Computed values

Sm2US5 (space group Pnma)
functional: r²SCAN
valence-band effective DOS at room temperature: 9.7e+19 per cm³
energy separation to the next valence band of the same spin: 0.00 eV
absolute VBM↑–VBM↓ separation: 1.12 eV

triclinic Eu2GeO4(CO3) (space group P-1, triclinic)
functional: r²SCAN
valence-band effective DOS at room temperature: 3.2e+20 per cm³
energy separation to the next valence band of the same spin: 0.02 eV
absolute VBM↑–VBM↓ separation: 0.15 eV

monoclinic VH2P3O10 (space group P21/c, monoclinic)
functional: r2SCAN+U
valence-band effective DOS at room temperature: 6e+20 per cm³
energy separation to the next valence band of the same spin: 0.00 eV
absolute VBM↑–VBM↓ separation: 2.17 eV

monoclinic CsV3O(PO4)(P2O7)2 (space group Cm, monoclinic)
functional: r2SCAN+U
valence-band effective DOS at room temperature: 2.2e+20 per cm³
energy separation to the next valence band of the same spin: 0.11 eV
absolute VBM↑–VBM↓ separation: 1.28 eV

monoclinic Rb2NaVI6 (space group C2/m, monoclinic)
functional: r2SCAN+U+rVV10
valence-band effective DOS at room temperature: 6.1e+19 per cm³
energy separation to the next valence band of the same spin: 0.00 eV
absolute VBM↑–VBM↓ separation: 0.04 eV

monoclinic FeThCl6 (space group C2/c, monoclinic)
functional: r2SCAN+U+rVV10
valence-band effective DOS at room temperature: 2e+21 per cm³
energy separation to the next valence band of the same spin: 0.78 eV

monoclinic K3PuBr7 (space group Cm, monoclinic)
functional: r2SCAN+rVV10
valence-band effective DOS at room temperature: 2.6e+20 per cm³
energy separation to the next valence band of the same spin: 0.37 eV
absolute VBM↑–VBM↓ separation: 0.09 eV

rhombohedral CaRhF6 (space group R-3, rhombohedral)
functional: r²SCAN
valence-band effective DOS at room temperature: 1.7e+21 per cm³
energy separation to the next valence band of the same spin: 0.00 eV
absolute VBM↑–VBM↓ separation: 0.34 eV

monoclinic YCrTiO6 (space group Cc, monoclinic)
functional: r2SCAN+U
valence-band effective DOS at room temperature: 2.9e+20 per cm³
energy separation to the next valence band of the same spin: 0.01 eV
absolute VBM↑–VBM↓ separation: 0.71 eV

monoclinic Cs2Hg2UTe4 (space group P2/m, monoclinic)
functional: r2SCAN+rVV10
valence-band effective DOS at room temperature: 1.1e+20 per cm³
energy separation to the next valence band of the same spin: 0.21 eV
absolute VBM↑–VBM↓ separation: 0.19 eV

trigonal Fr2PuCl6 (space group P-3m1, trigonal)
functional: r2SCAN+rVV10
valence-band effective DOS at room temperature: 9.3e+20 per cm³
energy separation to the next valence band of the same spin: 0.03 eV
absolute VBM↑–VBM↓ separation: 0.75 eV

tetragonal NiNbO4 (space group I41md, tetragonal)
functional: r2SCAN+U
valence-band effective DOS at room temperature: 4.8e+19 per cm³
energy separation to the next valence band of the same spin: 0.29 eV
absolute VBM↑–VBM↓ separation: 0.03 eV

rhombohedral CsZn2CrBr8 (space group R-3, rhombohedral)
functional: r2SCAN+U+rVV10
valence-band effective DOS at room temperature: 6.2e+20 per cm³
energy separation to the next valence band of the same spin: 0.00 eV
absolute VBM↑–VBM↓ separation: 0.00 eV

rhombohedral Am2Zr7O16 (space group R-3, rhombohedral)
functional: r²SCAN
valence-band effective DOS at room temperature: 1.6e+21 per cm³
energy separation to the next valence band of the same spin: 0.00 eV

monoclinic C6H4CuN6O2 (space group P21/m, monoclinic)
functional: r2SCAN+rVV10
valence-band effective DOS at room temperature: 4.1e+20 per cm³
energy separation to the next valence band of the same spin: 0.00 eV

monoclinic Na2Li2MnO4 (space group C2/m, monoclinic)
functional: r2SCAN+U
valence-band effective DOS at room temperature: 1.8e+20 per cm³
energy separation to the next valence band of the same spin: 0.30 eV
absolute VBM↑–VBM↓ separation: 0.19 eV